Calculated properties

CrAs [P63/mmc] by r²SCAN → largest sphere-integrated spin magnetic moment 2.83 μB, average spin splitting in the highest 1 eV of occupied states 0.318 eV, mean spin splitting ⟨ΔEs⟩ of the empty bands (lowest 1 eV) 0.23 eV, max. current spin polarization P_max 0.0 %, stabilization energy of the best altermagnetic state over the best competing magnetic state 12 meV per magnetic atom; vs lab value: CrAs (MnP type, Pnma): ordered moment 1.67 μB (for Cr, double helix)
CaMg2MnS4 [I4/mmm] by r²SCAN → largest sphere-integrated spin magnetic moment 4.31 μB
Sr2LaMoO6 [P21/c] by r2SCAN+U → largest sphere-integrated spin magnetic moment 0.53 μB, stabilization energy of the best altermagnetic state over the best competing magnetic state -5.7 meV per magnetic atom
L21 UAu2In by r²SCAN → largest sphere-integrated spin magnetic moment 2.48 μB
YCo6As4 [P-6m2] by r²SCAN → largest sphere-integrated spin magnetic moment 1.14 μB
MnGaF5 [C2/c] by r2SCAN+U → largest sphere-integrated spin magnetic moment 4.20 μB
Cr5Rh6Al [Immm] by r²SCAN → largest sphere-integrated spin magnetic moment 2.91 μB
Ti6RuSn2 [P-62m] by r²SCAN → largest sphere-integrated spin magnetic moment 0.36 μB
Sr2CoSbO6 [I4/mmm] by r2SCAN+U → largest sphere-integrated spin magnetic moment 2.98 μB
YTiMnGe2 [I-4m2] by r²SCAN → largest sphere-integrated spin magnetic moment 3.39 μB
Cr2CoC [Pnma] by r²SCAN → largest sphere-integrated spin magnetic moment 2.11 μB, average spin splitting in the highest 1 eV of occupied states 0.033 eV, mean spin splitting ⟨ΔEs⟩ of the empty bands (lowest 1 eV) 0.049 eV, stabilization energy of the best altermagnetic state over the best competing magnetic state 66 meV per magnetic atom
MnCuZn2 [P4/mmm] by r²SCAN → largest sphere-integrated spin magnetic moment 3.86 μB